Calculations on DyCr2Si2 (space group I4/mmm) with DFT-r2SCAN yield a unit cell volume (10 atoms) of 168.6 Å³.
With PET-OMAD-S (machine-learned potential), we obtain for La2PtAs2 (space group P6_3/mmc) a unit cell volume (10 atoms) of 245.6 Å³.